Calculated properties

compound, space group, case, functional, result
Ba3Si2As4, C2/c, "(11-1) surface, ending in Ba over As", r²SCAN+rVV10, change in distance of the outermost Ba atoms from the slab midplane on relaxation 0.25 Å
tetragonal YTiSi(101), #129, Si termination above Ti, DFT (r2SCAN), change in distance of the outermost Si atoms from the slab midplane on relaxation -0.20 Å
SrTi(PO4)2, C2/m, "(101) surface, ending in 2 O over 2 O and P", DFT (r2SCAN), change in distance of the outermost O atoms from the slab midplane on relaxation -0.21 Å
YNiAl4Ge2, R-3m, "(10-11) surface, ending in half a plane of Y over Al", DFT (r2SCAN), change in distance of the outermost Y atoms from the slab midplane on relaxation -0.20 Å
monoclinic chromium thiophosphate (CrPS4), #12, "(111)-oriented surface, S termination above S and Cr", r²SCAN+rVV10, change in distance of the outermost S atoms from the slab midplane on relaxation -0.06 Å
BaCuScS3, Cmcm, "(011) surface, ending in Cu over 2 S", DFT (r2SCAN), change in distance of the outermost Cu atoms from the slab midplane on relaxation -0.35 Å
tetragonal Mn2Au(101), #139, Mn termination above Au, DFT (r2SCAN), change in distance of the outermost Mn atoms from the slab midplane on relaxation -0.09 Å
tetragonal BaSc2Bi2S(100), #123, a half-occupied layer of BaScS termination above ScBi2, r²SCAN+rVV10, change in distance of the outermost Ba atoms from the slab midplane on relaxation -0.58 Å; change in distance of the outermost Sc atoms from the slab midplane on relaxation -0.47 Å; change in distance of the outermost S atoms from the slab midplane on relaxation 0.04 Å